[r²SCAN] Sc2Se3(10-1) slab [C2/c, No. 15], top layer Sc2Se3, then Sc2Se3, from the bulk band edges: surface electron affinity (EA) = 4.56 eV
[HSE] Mg2B24C(110) slab [P-4n2, No. 118], top layer B, then Mg, from the bulk band edges: surface electron affinity (EA) = 1.47 eV
[r²SCAN] LiLa2HO3(011) slab [Immm, No. 71], top layer O, then La, from the bulk band edges: surface electron affinity (EA) = 1.96 eV
[LDA] ordered Mg0.5Zn0.5O(100) slab [P-4m2, No. 115], 14.6 Å slab: surface electron affinity (EA) = 4.15 eV
[r²SCAN] BeTe(110) slab [F-43m, No. 216], top layer BeTe, then BeTe, from the bulk band edges: surface electron affinity (EA) = 3.06 eV
[r²SCAN] Hf2SnS6, sheet: electron affinity (EA) = 5.78 eV
[HSE] BaSc4Si5O17(100) slab [P2_1/m, No. 11], top layer 2 O, then Sc2O7, from the bulk band edges: surface electron affinity (EA) = 1.64 eV
[HSE] Sr2ZnBiP(100) slab [P2_1/m, No. 11], top layer P, then Sr, from the bulk band edges: surface electron affinity (EA) = 2.53 eV
[SOGGA] ordered ZnSe0.5Te0.5(110) slab [I-42d, No. 122], 10.4 Å slab: surface electron affinity (EA) = 3.72 eV
[HSE] orthorhombic SrH2(101) slab, top layer SrH, then H, from the bulk band edges: surface electron affinity (EA) = 0.55 eV
[r²SCAN] Bi6IrO12(10-11) slab [R-3, No. 148], top layer a half layer of BiO, then a half layer of O, a half layer of O, a half layer of BiO and BiO, from the bulk band edges: surface electron affinity (EA) = 4.48 eV
[r²SCAN] Sr2AuBi, (110) film, about 8 Å thick: electron affinity (EA) = 2.97 eV
[r2SCAN+rVV10] CdInPSe(01-18) slab [R3m, No. 160], top layer CdInPSe, then CdInPSe, from the bulk band edges: surface electron affinity (EA) = 4.67 eV
[r²SCAN] BaCa2Si3O9 [P-1], (001) surface, ending in O over 2 O, from the bulk band edges: surface electron affinity (EA) = 0.36 eV
[HSE] tetragonal double perovskite Sr2GaSbO6(001) slab, top layer GaSbO4, then Sr2O2, from the bulk band edges: surface electron affinity (EA) = 3.74 eV
[HSE] IOF3(011) slab [P2_12_12_1, No. 19], top layer F, then F and F, from the bulk band edges: surface electron affinity (EA) = 4.20 eV
[r²SCAN] ordered inverse spinel MgIn2O4(100) slab [P4_122, No. 91], top layer a half layer of O, then a half layer of In, a half layer of O and MgIn3O4, from the bulk band edges: surface electron affinity (EA) = 4.95 eV
[HSE] Cs3(B12H12)Cl(10-11) slab [R-3m, No. 166], top layer a half layer of Cs2Cl, then H, from the bulk band edges: surface electron affinity (EA) = -0.11 eV
[HSE] orthorhombic CaSnO3(100) slab, top layer 2 O, then Ca, from the bulk band edges: surface electron affinity (EA) = 3.82 eV
[HSE] cubic BaSnO3 [Pm-3m], (210) surface, ending in half a plane of BaO over SnO2, from the bulk band edges: surface electron affinity (EA) = 3.40 eV; vs measured: BaSnO3 (Pm-3m): surface electron affinity 3.91 eV
[r²SCAN] triclinic Ag2Mo2O7(001) slab, top layer Ag, then O, from the bulk band edges: surface electron affinity (EA) = 3.96 eV
[r2SCAN+rVV10] C16H14CaN2O4(110) slab [C2/c, No. 15], top layer a half layer of H, then H, from the bulk band edges: surface electron affinity (EA) = 2.62 eV
[r²SCAN] ordered Cd0.5Zn0.5GeP2(110) slab [I-4, No. 82], top layer P, then ZnGe, from the bulk band edges: surface electron affinity (EA) = 4.16 eV
[GGA-PBEsol] ScBiO3 [Pnma], (100) surface, 8.8 Å film: surface electron affinity (EA) = 3.40 eV
[LDA] PbI2 [P3m1], sheet, 3 layers: surface electron affinity (EA) = 4.22 eV
[HSE] CdSiN2(110) slab [I-42d, No. 122], 16.9 Å slab: surface electron affinity (EA) = 3.50 eV
[r²SCAN] Hg2ZnS3 [Cmc21], (010) surface, ending in S over Hg2ZnS2, from the bulk band edges: surface electron affinity (EA) = 5.33 eV
[HSE] AgCuHgSiS4(112) slab [I-4, No. 82], top layer a half layer of S, then S and AgCuHgSi, from the bulk band edges: surface electron affinity (EA) = 5.11 eV
[HSE] Ba2GaSbS5(100) slab [Pnma, No. 62], top layer S, then Sb, from the bulk band edges: surface electron affinity (EA) = 3.43 eV
[HSE] BaSn2S4(100) slab [Pnma, No. 62], top layer S, then 2 Sn, from the bulk band edges: surface electron affinity (EA) = 3.67 eV
[HSE] Fe2B2O5(01-1) slab [P-1, No. 2], top layer O, then Fe, from the bulk band edges: surface electron affinity (EA) = 1.87 eV
[HSEsol] Hg3STe2 [Imm2], (010) surface, 6.7 Å film: surface electron affinity (EA) = 4.09 eV